Task: estimate the GGA-PBEsol result for HfZr5N5 (space group C2/m).
Answer: magnetic moment 0.00 μB per formula unit